DFT results

monoclinic Ba<sub>4</sub>PNI<sub>2</sub> (space group P2/m) by r2SCAN+rVV10 -> conduction-band density-of-states effective mass 0.64 mₑ, effective density of states at the conduction band edge at 300 K 1.3e+19 per cm³, CB1–CB2 separation 1.05 eV, hole effective mass m<sub>h</sub>* 4.4 mₑ, hole density-of-states effective mass 6.3 mₑ, valence band effective density of states N<sub>v</sub> at 300 K 3.9e+20 per cm³
rhombohedral CeNa<sub>2</sub>KI<sub>6</sub> (space group R3) by r2SCAN+U -> conduction-band density-of-states effective mass 29 mₑ, effective density of states at the conduction band edge at 300 K 3.9e+21 per cm³, ΔE to next CB (same spin) 0.00 eV, separation between the spin-up and spin-down conduction band minima 0.89 eV, hole density-of-states effective mass 20 mₑ, valence band effective density of states N<sub>v</sub> at 300 K 2.2e+21 per cm³
orthorhombic Sb<sub>2</sub>Se<sub>3</sub> by r2SCAN+rVV10 -> conduction-band density-of-states effective mass 1.5 mₑ, effective density of states at the conduction band edge at 300 K 4.4e+19 per cm³, CB1–CB2 separation 0.00 eV, hole effective mass m<sub>h</sub>* 0.91 mₑ, hole density-of-states effective mass 2.8 mₑ, valence band effective density of states N<sub>v</sub> at 300 K 1.2e+20 per cm³
rhombohedral In<sub>2</sub>MnCdCl<sub>6</sub> (space group R-3) by r2SCAN+U+rVV10 -> conduction-band density-of-states effective mass 0.54 mₑ, effective density of states at the conduction band edge at 300 K 9.9e+18 per cm³, ΔE to next CB (same spin) 0.72 eV, hole effective mass m<sub>h</sub>* 2.1 mₑ, hole density-of-states effective mass 6.2 mₑ, valence band effective density of states N<sub>v</sub> at 300 K 3.9e+20 per cm³
NaAg2AsO4 (space group I-42m) by r2SCAN -> conduction-band density-of-states effective mass 0.34 mₑ, effective density of states at the conduction band edge at 300 K 4.9e+18 per cm³, hole effective mass m<sub>h</sub>* 5.3 mₑ, hole density-of-states effective mass 11 mₑ, valence band effective density of states N<sub>v</sub> at 300 K 9.7e+20 per cm³, energy separation between the two highest valence bands 0.00 eV
orthorhombic AlInO<sub>3</sub> (space group Pnma) by r2SCAN -> conduction-band density-of-states effective mass 0.30 mₑ, effective density of states at the conduction band edge at 300 K 4.2e+18 per cm³, CB1–CB2 separation 2.25 eV, hole effective mass m<sub>h</sub>* 3.3 mₑ, hole density-of-states effective mass 5.1 mₑ, valence band effective density of states N<sub>v</sub> at 300 K 2.9e+20 per cm³
monoclinic Al<sub>7</sub>GaN<sub>8</sub> (space group Cm) by r2SCAN -> conduction-band density-of-states effective mass 0.30 mₑ, effective density of states at the conduction band edge at 300 K 4.2e+18 per cm³, CB1–CB2 separation 1.01 eV, hole effective mass m<sub>h</sub>* 1.1 mₑ, hole density-of-states effective mass 1.8 mₑ, valence band effective density of states N<sub>v</sub> at 300 K 5.9e+19 per cm³
hexagonal Sb<sub>3</sub>NS<sub>3</sub> (space group P6<sub>3</sub>/m) by r2SCAN+rVV10 -> conduction-band density-of-states effective mass 2.9 mₑ, effective density of states at the conduction band edge at 300 K 1.2e+20 per cm³, CB1–CB2 separation 0.00 eV, hole effective mass m<sub>h</sub>* 0.26 mₑ, hole density-of-states effective mass 2.7 mₑ, valence band effective density of states N<sub>v</sub> at 300 K 1.1e+20 per cm³
monoclinic C<sub>7</sub>H<sub>9</sub>ClO<sub>3</sub> (space group P2<sub>1</sub>) by r2SCAN+rVV10 -> conduction-band density-of-states effective mass 13 mₑ, effective density of states at the conduction band edge at 300 K 1.2e+21 per cm³, CB1–CB2 separation 0.00 eV, hole effective mass m<sub>h</sub>* 36 mₑ, hole density-of-states effective mass 14 mₑ, valence band effective density of states N<sub>v</sub> at 300 K 1.3e+21 per cm³
trigonal Ca<sub>3</sub>Te<sub>2</sub>Se (space group P-3m1) by r2SCAN+rVV10 -> conduction-band density-of-states effective mass 0.98 mₑ, effective density of states at the conduction band edge at 300 K 2.4e+19 per cm³, CB1–CB2 separation 1.43 eV, hole effective mass m<sub>h</sub>* 0.59 mₑ, hole density-of-states effective mass 0.92 mₑ, valence band effective density of states N<sub>v</sub> at 300 K 2.2e+19 per cm³
orthorhombic HfCsON (space group Pca2<sub>1</sub>) by r2SCAN -> conduction-band density-of-states effective mass 3.2 mₑ, effective density of states at the conduction band edge at 300 K 1.4e+20 per cm³, CB1–CB2 separation 0.01 eV, hole effective mass m<sub>h</sub>* 4.3 mₑ, hole density-of-states effective mass 5.7 mₑ, valence band effective density of states N<sub>v</sub> at 300 K 3.4e+20 per cm³
orthorhombic KRbAs<sub>3</sub> (space group Fmmm) by r2SCAN+rVV10 -> conduction-band density-of-states effective mass 1.8 mₑ, effective density of states at the conduction band edge at 300 K 5.9e+19 per cm³, CB1–CB2 separation 0.05 eV, hole effective mass m<sub>h</sub>* 0.54 mₑ, hole density-of-states effective mass 0.57 mₑ, valence band effective density of states N<sub>v</sub> at 300 K 1.1e+19 per cm³
orthorhombic Ta<sub>5</sub>EuK<sub>2</sub>O<sub>15</sub> (space group Pbam) by r2SCAN -> conduction-band density-of-states effective mass 12 mₑ, effective density of states at the conduction band edge at 300 K 1e+21 per cm³, ΔE to next CB (same spin) 0.00 eV, separation between the spin-up and spin-down conduction band minima 2.58 eV, hole effective mass m<sub>h</sub>* 4.5 mₑ, hole density-of-states effective mass 4.6 mₑ
cubic Cd<sub>3</sub>MgO<sub>4</sub> (space group P-43m) by r2SCAN -> conduction-band density-of-states effective mass 0.18 mₑ, effective density of states at the conduction band edge at 300 K 2e+18 per cm³, CB1–CB2 separation 4.80 eV, hole effective mass m<sub>h</sub>* 2.6 mₑ, hole density-of-states effective mass 9.3 mₑ, valence band effective density of states N<sub>v</sub> at 300 K 7.1e+20 per cm³
monoclinic PaSr<sub>2</sub>Li<sub>3</sub>Se<sub>6</sub> (space group C2/m) by r2SCAN+rVV10 -> conduction-band density-of-states effective mass 20 mₑ, effective density of states at the conduction band edge at 300 K 2.3e+21 per cm³, CB1–CB2 separation 0.14 eV, hole effective mass m<sub>h</sub>* 0.99 mₑ, hole density-of-states effective mass 1.4 mₑ, valence band effective density of states N<sub>v</sub> at 300 K 4.2e+19 per cm³
monoclinic Ta<sub>2</sub>TeO<sub>8</sub> (space group C2/m) by r2SCAN -> conduction-band density-of-states effective mass 0.97 mₑ, effective density of states at the conduction band edge at 300 K 2.4e+19 per cm³, CB1–CB2 separation 2.08 eV, hole effective mass m<sub>h</sub>* 4.4 mₑ, hole density-of-states effective mass 7.5 mₑ, valence band effective density of states N<sub>v</sub> at 300 K 5.1e+20 per cm³
Na2BaPa2O7 (space group I4/mmm) by r2SCAN -> conduction-band density-of-states effective mass 12 mₑ, effective density of states at the conduction band edge at 300 K 1.1e+21 per cm³, CB1–CB2 separation 0.00 eV, hole effective mass m<sub>h</sub>* 1.5 mₑ, hole density-of-states effective mass 3.1 mₑ, valence band effective density of states N<sub>v</sub> at 300 K 1.4e+20 per cm³
RhVO4 (space group Pnc2) by r2SCAN -> conduction-band density-of-states effective mass 2.8 mₑ, effective density of states at the conduction band edge at 300 K 1.2e+20 per cm³, CB1–CB2 separation 0.00 eV, hole effective mass m<sub>h</sub>* 1.2 mₑ, hole density-of-states effective mass 1.3 mₑ, valence band effective density of states N<sub>v</sub> at 300 K 3.6e+19 per cm³
triclinic C<sub>7</sub>H<sub>11</sub>NO<sub>8</sub>Sr (space group P-1) by r2SCAN+rVV10 -> conduction-band density-of-states effective mass 15 mₑ, effective density of states at the conduction band edge at 300 K 1.4e+21 per cm³, CB1–CB2 separation 0.00 eV, hole effective mass m<sub>h</sub>* 11 mₑ, hole density-of-states effective mass 13 mₑ, valence band effective density of states N<sub>v</sub> at 300 K 1.1e+21 per cm³
monoclinic C<sub>10</sub>H<sub>8</sub>Br<sub>2</sub>N<sub>2</sub>Pd (space group C2/c) by r2SCAN+rVV10 -> conduction-band density-of-states effective mass 8.9 mₑ, effective density of states at the conduction band edge at 300 K 6.7e+20 per cm³, CB1–CB2 separation 0.00 eV, hole effective mass m<sub>h</sub>* 5.9 mₑ, hole density-of-states effective mass 7.5 mₑ, valence band effective density of states N<sub>v</sub> at 300 K 5.2e+20 per cm³
Sc2O2Se (space group Fddd) by r2SCAN -> conduction-band density-of-states effective mass 1.2 mₑ, effective density of states at the conduction band edge at 300 K 3.1e+19 per cm³, CB1–CB2 separation 0.35 eV, hole effective mass m<sub>h</sub>* 0.88 mₑ, hole density-of-states effective mass 1.0 mₑ, valence band effective density of states N<sub>v</sub> at 300 K 2.5e+19 per cm³
rhombohedral ZrCe<sub>3</sub>Rb<sub>3</sub>S<sub>8</sub> (space group R-3m) by r2SCAN+rVV10 -> conduction-band density-of-states effective mass 0.69 mₑ, effective density of states at the conduction band edge at 300 K 1.4e+19 per cm³, ΔE to next CB (same spin) 0.25 eV, separation between the spin-up and spin-down conduction band minima 0.03 eV, hole density-of-states effective mass 17 mₑ, valence band effective density of states N<sub>v</sub> at 300 K 1.8e+21 per cm³
rhombohedral K<sub>2</sub>PbC<sub>2</sub>O<sub>6</sub> (space group R-3m) by r2SCAN -> conduction-band density-of-states effective mass 1.4 mₑ, effective density of states at the conduction band edge at 300 K 4.1e+19 per cm³, CB1–CB2 separation 1.94 eV, hole effective mass m<sub>h</sub>* 2.6 mₑ, hole density-of-states effective mass 3.6 mₑ, valence band effective density of states N<sub>v</sub> at 300 K 1.7e+20 per cm³
monoclinic TlPmSe<sub>2</sub>O<sub>8</sub> (space group C2/m) by r2SCAN -> conduction-band density-of-states effective mass 0.88 mₑ, effective density of states at the conduction band edge at 300 K 2.1e+19 per cm³, CB1–CB2 separation 0.96 eV, hole effective mass m<sub>h</sub>* 2.7 mₑ, hole density-of-states effective mass 4.0 mₑ, valence band effective density of states N<sub>v</sub> at 300 K 2e+20 per cm³